When Pt2RhSc [P4/mmm] (-1% axial strain in the [100] direction) is calculated with HISS, the lowest zone-center optical phonon frequency (negative if imaginary) is 126.0 1/cm.

When BaMn2Sb2 [I4/mmm] (+1% axial strain in the [100] direction) is calculated with DFT (PBEsol) (remark: not the ground state), the lowest zone-center optical phonon frequency (negative if imaginary) is 32.42 1/cm.

When Ca2Rh3Sb [R-3m] is calculated with HSE06 hybrid DFT, the lowest zone-center optical phonon frequency (negative if imaginary) is 86.04 1/cm.

We ran DFT (PBEsol) on BeCdSSe [P-4m2] and found that its lowest zone-center optical phonon frequency (negative if imaginary) is 47.81 1/cm, its ε∞ (isotropic average) is 6.514, its n_avg (long-wavelength limit, mean over directions) is 2.552 and its linear birefringence (e-ray index minus o-ray index) is 0.067.

We ran r2SCAN meta-GGA on CuPSSi [R3m] and found that its lowest zone-center optical phonon frequency (negative if imaginary) is 94.30 1/cm and its κL perpendicular to c at 300 K is 18.60 W/mK.

We ran DFT (PBEsol) on stannite copper cadmium tin sulphide (+2.4% axial strain in the [001] direction) and found that its lowest zone-center optical phonon frequency (negative if imaginary) is 61.63 1/cm.

We ran DFT-LDA on cubic TiS2 [Fd-3m] and found that its lowest zone-center optical phonon frequency (negative if imaginary) is 103.0 1/cm.

When BaCu3O4 [Cmmm] (+3% axial strain in the [001] direction) is calculated with r2SCAN meta-GGA, the lowest zone-center optical phonon frequency (negative if imaginary) is 103.4 1/cm.

When MgCdZn2S4 [Amm2] is calculated with PET-OMAD-S (machine-learned potential), the lowest zone-center optical phonon frequency (negative if imaginary) is 29.37 1/cm, the average lattice thermal conductivity at 300 K is 6.161 W/mK and the directionally averaged lattice thermal conductivity at 300 K without isotope scattering is 6.318 W/mK.

We ran r2SCAN meta-GGA on CuGa2LiS2Se2 [C2] and found that its lowest zone-center optical phonon frequency (negative if imaginary) is 75.23 1/cm.

When RbK2ReO4 [I-4] (-1.6% biaxial strain in the (001) plane) is calculated with DFT (PBEsol), the lowest zone-center optical phonon frequency (negative if imaginary) is 67.87 1/cm.

We ran r2SCAN meta-GGA on HfIr2Ga [I4/mmm] and found that its lowest zone-center optical phonon frequency (negative if imaginary) is 122.2 1/cm, its phonon resistivity ρph perpendicular to c at T = 300 K is 44.89 uOhm cm, its phonon-induced electrical resistivity in the c direction at 300 K is 3.920 uOhm cm, its electron-phonon coupling strength λ is 0.238 and its electron MFP at 300 K is 17.00 nm.

We ran DFT (PBEsol) on Ag4AlAu5 [P4/mmm] and found that its lowest zone-center optical phonon frequency (negative if imaginary) is 30.67 1/cm.

We ran r2SCAN meta-GGA on hcp nickel ((10-10)-plane biaxial strain: -2%) and found that its lowest zone-center optical phonon frequency (negative if imaginary) is 103.2 1/cm.

We ran PET-MAD-S 1.6 (machine-learned potential) on FrHNi [Cmcm] and found that its lowest zone-center optical phonon frequency (negative if imaginary) is 34.27 1/cm.

When Al2GaInP2Sb2 [Pm] (in the InAl2GaAs2Sb2 lattice) is calculated with PET-OMAD-S (machine-learned potential), the lowest zone-center optical phonon frequency (negative if imaginary) is 50.29 1/cm.

When CsBeBr3 [Cmc21] is calculated with DFT (PBEsol), the lowest zone-center optical phonon frequency (negative if imaginary) is 32.39 1/cm, the ε∞ (isotropic average) is 3.024 and the n_avg (long-wavelength limit, mean over directions) is 1.739.

We ran HSE06 hybrid DFT on F6InThTl [P-6] ((0001)-plane biaxial strain: -1.5%) and found that its lowest zone-center optical phonon frequency (negative if imaginary) is 12.81 1/cm.

When Cu2TiAs2 [P-3m1] is calculated with HSE06 hybrid DFT, the lowest zone-center optical phonon frequency (negative if imaginary) is 103.0 1/cm.

When AlGa3Mg2O8 [R-3m] (+4.5% shear deformation between [11-20] and [1-100]) is calculated with DFT (PBEsol), the lowest zone-center optical phonon frequency (negative if imaginary) is 130.8 1/cm, the ε∞ (isotropic average) is 3.592 and the n_avg (long-wavelength limit, mean over directions) is 1.895.

When Li3Au4Zn [P4/mmm] is calculated with PET-MAD-S 1.6 (machine-learned potential), the lowest zone-center optical phonon frequency (negative if imaginary) is 45.27 1/cm.

We ran DFT (PBEsol) on PtPdAgGa [P4mm] and found that its lowest zone-center optical phonon frequency (negative if imaginary) is 83.18 1/cm, its phonon resistivity ρph perpendicular to c at T = 300 K is 5.053 uOhm cm, its phonon-induced electrical resistivity in the c direction at 300 K is 3.796 uOhm cm, its electron-phonon coupling strength λ is 0.180 and its electron MFP at 300 K is 27.79 nm.

When Cd5SSeTe3 [R3m] is calculated with PET-MAD-S 1.6 (machine-learned potential), the lowest zone-center optical phonon frequency (negative if imaginary) is 21.48 1/cm.

We ran MACE-MPA-0 (machine-learned potential) on AlN3PSb3 [P3m1] (remark: doubtful: it relaxed to a cell whose proportions differ from the given one's by over 8%) and found that its lowest zone-center optical phonon frequency (negative if imaginary) is 12.69 1/cm.

We ran MACE-MPA-0 (machine-learned potential) on Li3Se2Te2V [Cmm2] and found that its lowest zone-center optical phonon frequency (negative if imaginary) is 43.60 1/cm.

When TiIrRuGe [I-4m2] is calculated with DFT (PBEsol), the lowest zone-center optical phonon frequency (negative if imaginary) is 114.5 1/cm.

We ran HSE06 hybrid DFT on As2EuMg2 [P-3m1] ((0001)-plane biaxial strain: -0.5%) and found that its lowest zone-center optical phonon frequency (negative if imaginary) is 95.21 1/cm.

We ran B3LYP on CsGe2KPd [P-6m2] ((10-10) in-plane biaxial strain of +2%, no out-of-plane cell relaxation) and found that its lowest zone-center optical phonon frequency (negative if imaginary) is 17.54 1/cm.

When CuGaNiRh [F-43m] is calculated with DFT (PBEsol), the lowest zone-center optical phonon frequency (negative if imaginary) is 184.6 1/cm.

When Al2In4P3Sb3 [P3m1] (-0.8% axial strain in the [11-20] direction) is calculated with r2SCAN meta-GGA, the lowest zone-center optical phonon frequency (negative if imaginary) is 27.59 1/cm.

We ran optPBE-vdW on CrB-type YSi [Cmcm] (-3% uniaxial strain along [010]) and found that its lowest zone-center optical phonon frequency (negative if imaginary) is 148.9 1/cm.

When CuRh2Sc [P4/mmm] is calculated with PET-OMat-S (machine-learned potential), the lowest zone-center optical phonon frequency (negative if imaginary) is 116.8 1/cm.